Calculated properties

CsCuPdF5 in Imma by r2SCAN+U → field gradient Vzz (Cs) 10.5 ×10²¹ V/m², field gradient's asymmetry (Cs) 0.24, quadrupole coupling size (Cs) 0.871 MHz, highest NQR line (Cs) 0.186 MHz, field gradient Vzz (Cu) 30.7 ×10²¹ V/m², field gradient's asymmetry (Cu) 0.02
AgCuIn2S4 in I-42m, no. 121 by r2SCAN with spin–orbit coupling (remark: The undoped crystal's own electrons and holes change the coefficient by 10 μV/K or more up to 10¹⁹ per cm³ at 600 K and up to 10²⁰ at 900 K, and the second set's often at heavier doping and lower temperature too. Those values, of which some even have their sign reversed, hang on the gap, and on giving electrons and holes the same relaxation time. r2SCAN usually makes a gap too narrow. HSE06 gives these bands a gap of 1.09 eV) → undoped Seebeck coefficient (300 K) -393 μV/K, undoped Seebeck coefficient (600 K) -190 μV/K, undoped Seebeck coefficient (900 K) -132 μV/K
Sr4Mn3O8Cl2 in I4/mmm, no. 139 by r2SCAN+U → formation energy -2.64 eV per atom
Cs3GeCl7 in P4/mbm, no. 127 by r2SCAN+rVV10 shifted to the HSE06 gap → onset of direct absorption at 1 per μm 3.58 eV, calculated onset above band gap 0.08 eV, onset of direct absorption at 10 per μm 4.58 eV, direct absorption at 589 nm 0.00 per μm, efficiency of an ideal solar cell 0.5 μm thick by direct absorption 0.8 %
MgCdTe2 in R3m, no. 160 by r2SCAN with spin–orbit coupling → undoped Seebeck coefficient (a, 900 K) -569 μV/K, undoped Seebeck coefficient (c, 900 K) -701 μV/K
MgPt5As in P4/mmm, no. 123 by r2SCAN meta-GGA → phonon-limited resistivity at 300 K 15.0 μΩ cm
RbCo(SO4)2 in C2/m by r2SCAN+U → energy above hull 0.0 meV/atom, density 3.28 g/cm³
P-6m2 WN(0001) on Cmc21 Si2N2O(010) by r2SCAN+rVV10 (remark: this method failed a lab check: work of separation) → work of separation 3.30 J/m²
Y2CoAgO6 in R-3, no. 148 by r2SCAN meta-GGA (remark: doubtful) → largest spin moment on one atom 0.664 μB
C5H10N2O in Cc, no. 9 by r2SCAN+rVV10 → electron density of states mass 4.4 m_e, effective density of conduction states at 300 K 2.3e+20 per cm³, distance to the next conduction band 0.00 eV, hole mass 4.3 m_e, hole density of states mass 9.4 m_e, effective density of valence states at 300 K 7.2e+20 per cm³
cubic CaF2(111) contacted by tetragonal Ti4O5(101) by r2SCAN+rVV10 with HSE06 band edges (remark: this method failed a lab check: a barrier's change between two metals on one substrate) → electron barrier 1.35 eV, hole barrier 8.14 eV
C16H20MnN6O8 in P-1, no. 2 by r2SCAN+rVV10 → distance to the next valence band of its spin 0.26 eV, distance to the valence top of the other spin 1.07 eV